{"formula": "HfFePdAl", "sg": "F-43m", "xc": "r²SCAN+SOC", "μ_orb of Pd (spins ∥ c) [μ_B]": 0.016, "Pd orbital moment for magnetization along the a axis [μ_B]": 0.002}
{"formula": "PdPt2B", "sg": "Imma", "xc": "DFT-r2SCAN", "calculated bandgap energy [eV]": 0.00}
{"formula": "UCu4Al8", "sg": "I4/mmm", "xc": "DFT-r2SCAN", "ΔHf [eV/atom]": -0.28}
{"formula": "PaAu3", "sg": "Fm-3m", "case": "(331) surface plane", "xc": "DFT-r2SCAN", "E_surf [J m⁻²]": 1.15}
{"formula": "MnAl2I8", "sg": "C2/m", "xc": "r²SCAN+U+rVV10", "hole effective mass along a direction 18° from [10−1] [m_0]": 2.6, "hole effective mass along the b axis [m_0]": 3.4, "hole effective mass along a direction 22° from [101] [m_0]": 7.6}
{"formula": "TbRuB2", "sg": "Pnma", "xc": "DFT-r2SCAN", "real part of the dielectric function at 633 nm": 7.8, "ε2 at 633 nm": 24}
{"formula": "Rb5F6", "sg": "C2/m", "xc": "DFT-r2SCAN", "PDOS(EF) of fluorine 2p orbitals per eV per atom of F": 1.97}
{"formula": "Gd2ThMg", "sg": "P4/mmm", "xc": "DFT-r2SCAN", "magnitude of the Gd spin magnetic moment with spin-orbit coupling [μ_B]": 7.39}
{"formula": "FrCr3S5", "sg": "C2/m", "xc": "DFT-r2SCAN", "cell volume per atom [Å³/atom]": 20.6}
{"formula": "Ba2Pd6AuSb", "sg": "C2/m", "xc": "DFT-r2SCAN", "closest Pd–Sb contact distance [Å]": 2.58, "closest Pd–Au contact distance [Å]": 2.72, "closest Ba–Pd contact distance [Å]": 3.30}
{"formula": "SrMg2Ga2N4", "sg": "Cm", "xc": "r²SCAN shifted to the HSE06 gap", "photon energy hν at the 1 per micron onset of direct absorption [eV]": 3.03, "calculated energy difference ΔE (absorption onset minus band gap) [eV]": 0.04, "photon energy hν at the 10 per micron onset of direct absorption [eV]": 3.92, "589 nm absorption coefficient due to k-conserving transitions [per μm]": 0.00, "maximum theoretical PV efficiency for a 0.5-micrometer-thick absorber (direct absorption only) [%]": 4.2}
{"formula": "Ba2AgZn2", "sg": "Amm2", "xc": "DFT-r2SCAN", "elastic constant C11 [GPa]": 36.4, "elastic constant C12 [GPa]": 19.4, "elastic constant C13 [GPa]": 19.5, "elastic constant C22 [GPa]": 49.2, "elastic constant C23 [GPa]": 17.9, "elastic constant C33 [GPa]": 26.5}